[BEEF-vdW] zircon GdVO4: unit cell volume (24 atoms) = 343.0 Å³, volume per atom = 14.29 Å³
[r2SCAN] Ta3Mo3C5N (space group P2): cell volume = 129.6 Å³, number of formula units Z = 1
[r²SCAN+rVV10] KCu2VBr8 (space group P-1): unit cell volume = 337.3 Å³, number of formula units Z = 1
[r²SCAN+SOC] TaNbWMo (space group P4mm): unit cell volume = 66.82 Å³, number of atoms in the cell = 4
[HSE06] C14 TiCr2: volume of the unit cell (12 atoms) = 155.8 Å³, volume per atom = 12.98 Å³
[PET-OMat-S (machine-learned potential)] Sr4CaZn (space group P4/mmm): unit cell volume (Z = 1) = 263.9 Å³
[HSE06] YSH (space group P6_3/mmc): cell volume V = 90.08 Å³, number of formula units Z = 2
[TPSS] ScZnNiIn (space group F-43m): volume of the conventional unit cell = 257.3 Å³, number of formula units Z = 4
[r²SCAN+rVV10] SmThN2 (space group R-3m): unit cell volume (hexagonal axes) = 200.2 Å³, number of atoms in the cell = 12, volume per atom = 16.68 Å³
[PBE+D3(BJ)] RuPd4AlI2 (space group I4/mmm): cell volume = 314.2 Å³, number of atoms in the cell = 16, volume per atom = 19.64 Å³
[r2SCAN] TiVW2 (space group F-43m): unit-cell volume = 247.5 Å³, number of atoms in the cell = 16, volume per atom = 15.47 Å³
[PET-OMAD-S (machine-learned potential)] Ga2S2Te (space group I4_1md): unit cell volume (Z = 4) = 502.0 Å³
[PBEsol] USi2 (space group P6/mmm) (remark: doubtful: the cell's symmetry or starting geometry may have kept it from a lower structure): unit cell volume (Z = 1) = 47.62 Å³
[PET-OMat-S (machine-learned potential)] Co2Ag3Al (space group P2/m): volume of the unit cell = 89.15 Å³, number of atoms in the cell = 6
[PBE] CsAcCl4 (space group P4/mmm): cell volume V = 211.1 Å³, number of formula units Z = 1
[r²SCAN+rVV10] Ni3PdSb3 (space group P2_1/m): unit cell volume (56 atoms) = 950.3 Å³, volume per atom = 16.97 Å³
[r2SCAN] FeSe2 (space group Cmce): unit cell volume (Z = 8) = 691.9 Å³
[r2SCAN] La2Cu2Ga (space group Immm): unit-cell volume (Z = 2) = 219.5 Å³, volume per atom = 21.95 Å³
[HSE06] TaNiCo2Cu2 (space group Imm2) (remark: doubtful: the cell isn't fully relaxed): conventional cell volume (Z = 2) = 152.8 Å³
[r2SCAN] SrZr2O5 (space group P1): cell volume V (80 atoms) = 1124 Å³
[LAK] ErPO4 (space group I41/amd): cell volume = 282.7 Å³, number of atoms in the cell = 24
[rigid-ion Morse (force field)] thortveitite (Sc2Si2O7) (space group C2/m): cell volume V = 256.5 Å³, number of formula units Z = 2
[PET-OMat-S (machine-learned potential)] Nb2CN (space group C2/m): cell volume = 271.8 Å³, number of formula units Z = 6
[r2SCAN] AuZn (space group P63/mmc): unit-cell volume = 73.44 Å³, number of atoms in the cell = 4
[MACE-MPA-0 (machine-learned potential)] TiW3CN3 (space group Amm2): unit cell volume = 159.1 Å³, number of formula units Z = 2
[PBEsol] Ni12AlAgCu2 (space group P-1): unit cell volume (Z = 1) = 176.1 Å³
[r²SCAN+U+rVV10] CuTcO4 (space group Pbcn): cell volume = 270.0 Å³, number of atoms in the cell = 24
[BLYP] Li2ZnGe (space group F-43m): cell volume = 247.8 Å³, number of formula units Z = 4
[PBE+D3(BJ)] W3MoSe5STe2 (space group Pm): volume of the conventional unit cell (12 atoms) = 248.6 Å³
[PET-OMat-S (machine-learned potential)] SiNbCN (space group R3m): volume of the conventional unit cell (hexagonal axes) = 116.7 Å³, number of atoms in the cell = 12
[r2SCAN] Mg3Ir (space group P63cm): conventional cell volume (24 atoms) = 438.5 Å³
[HSE06] ZnGaSnP3 (space group Cc): volume of the conventional unit cell = 527.3 Å³, number of formula units Z = 4